Q: What does r2SCAN give for La2Pt4Ge3P (P-4m2, no. 115)?
A: The La-site Vzz is 1.81 ×10²¹ V/m², the asymmetry parameter η of the La EFG tensor is 0.82, the absolute value of the nuclear quadrupole coupling constant of lanthanum is 9.02 MHz, the frequency of the uppermost La NQR line is 1.79 MHz, the P-site Vzz is -2.82 ×10²¹ V/m² and the asymmetry parameter η of the P EFG tensor is 0.00.

Task: estimate the r2SCAN result for Y2FeAgC (P4/mmm).
Answer: total magnetic moment per atom 0.0 Bohr magnetons per atom

Task: estimate the rev-vdW-DF2 result for YAu3 (Pmmn).
Answer: volume 20 Å3/atom

Task: estimate the r2SCAN+U result for Tl2Cu(SeO4)2·6H2O (P21/c, no. 14).
Answer: Cu local moment 0.78 μ_B